Calculated properties

Compound; Space group; Theory; Remark; Result
rhombohedral FeCa₆N₅; R3c; Boltzmann equation in r2SCAN; "without scattering by electrons or spins; metallic, and in good metals electrons carry most of the heat; the lattice part leaves out scattering by electrons, so may be too high"; "max-to-min anisotropy ratio of the phonon thermal conductivity at 300 K from r²SCAN BTE calculations 1.02; r2SCAN BTE phonon thermal conductivity κph in the direction of poorest heat conduction at 300 K 1.57 W/m·K; directionally averaged lattice thermal conductivity κL at 300 K from the r2SCAN phonon BTE 1.58 W/m·K"
tetragonal InEr₂H₂; I4/mmm; Boltzmann equation in r2SCAN; "without scattering by electrons; metallic, and in good metals electrons carry most of the heat; the lattice part leaves out scattering by electrons, so may be too high"; "max-to-min anisotropy ratio of the phonon thermal conductivity at 300 K from r²SCAN BTE calculations 1.03; r2SCAN BTE phonon thermal conductivity κph in the direction of poorest heat conduction at 300 K 9.77 W/m·K; isotropic average of the lattice thermal conductivity at 300 K at the r2SCAN level 9.87 W/m·K"
triclinic AlFeMg₂KSi₃O₁₂; P1; Boltzmann equation in r2SCAN; without scattering by spins; "max-to-min anisotropy ratio of the phonon thermal conductivity at 300 K from r²SCAN BTE calculations 12.72; r2SCAN BTE phonon thermal conductivity κph in the direction of poorest heat conduction at 300 K 0.68 W/m·K; directionally averaged lattice thermal conductivity κL at 300 K from the r2SCAN phonon BTE 5.75 W/m·K; average lattice thermal conductivity at 300 K for a grain size of 50 nm (r2SCAN) 4.3 W/m·K"